DFT results

DFT (r2SCAN) run on La2OSeF2 (R-3m, #166), hole trapped by its own lattice distortion finished: polaron stabilization energy = 0.22 eV, level position above the VBM = 0.72 eV, lattice deformation energy = 0.50 eV
DFT (r2SCAN) run on Sr6NiZn (Amm2, #38) (remark: elastically unstable) finished: elastic modulus c11 = 34.9 GPa, elastic modulus c12 = 9.6 GPa, elastic modulus c13 = 3.9 GPa, elastic modulus c22 = 30.6 GPa, elastic modulus c23 = 6.7 GPa, elastic modulus c33 = 21.2 GPa
r²SCAN+rVV10 run on ordered SnSe1.5S0.5 (P-1, #2), (100) surface plane, 3 Se termination above S finished: displacement of surface selenium atoms away from the middle of the slab = 0.01 Å
hybrid DFT (HSE06) run on C32H26CoF6N4O6 (P-1, #2) finished: theoretical direct gap E_g^dir = 3.10 eV
strained cells' stresses (r²SCAN+rVV10) run on sulvanite-type copper niobium selenide finished: P-wave modulus (AMSET input) = 77 GPa
DFT-PBEsol run on ScGa2AlO6 (C2/m, #12) (remark: without LO-TO splitting) finished: highest optical phonon frequency at Γ = 719 1/cm
EAM (force field) run on W3Mo4 (I4/mmm, #139) finished: B_0 = 295 GPa
SevenNet-0 (machine-learned potential) run on NaInSnF6 (P312, #149), (0001) plane strained biaxially by +1% finished: strain-induced change in total energy = 0.534 meV/atom, mean in-plane stress σ_∥ (positive = tensile) = 0.456 GPa
r²SCAN+rVV10 run on Na3Ce2NpSe6 (C2/m, #12) finished: magnetic moment = 0.5 Bohr magnetons per atom
PET-OMAD-S+D3(BJ) (machine-learned potential) run on SrSbAsO6 (P312) (remark: without LO-TO splitting) finished: highest optical phonon frequency at Γ = 685 1/cm
r²SCAN+rVV10 with HSE06 band edges run on tungstenite (tungsten disulfide) (P63/mmc, #194), Ge substituting for S (Ge_S), growth conditions most conducive to defect formation finished: defect formation energy at mid-gap = 1.97 eV
DFT (r2SCAN) run on La2GdO4 (P63/mmc) finished: enthalpy of formation = -3.5 eV/atom